## cesium platinum telluride Cs6PtTe2 (Fm-3m)
DFT (PBE) results
magnetic moment per formula unit: 0.00 μB

## rubidium yttrium plutonium oxide Rb4YPu3O12 (Immm)
r2SCAN+U results
total moment μ_tot: 0.00 μB per formula unit

## ruthenium zirconium silicide Ru2ZrSi (Fm-3m)
r2SCAN+rVV10 results
total spin moment per formula unit: 0.00 μB

## Mo2GeB2 (I-4m2)
r2SCAN meta-GGA results
total magnetic moment: 0.00 μB/formula unit

## TiMnO2F2 (Pmmm)
r2SCAN+U results
magnetic moment: 0.00 μB/formula unit

## Ga15In16Ge2P31 (R3m)
r2SCANh results
magnetic moment: 0.00 μB/formula unit

## potassium neptunium sulfide KNp2S6 (Immm)
PBEsol+SOC results
remark: another spin order may be lower
net moment: 6.23 μB/formula unit

## RuGe (Pm-3m)
r2SCAN meta-GGA results
magnetic moment: 0.00 μB/formula unit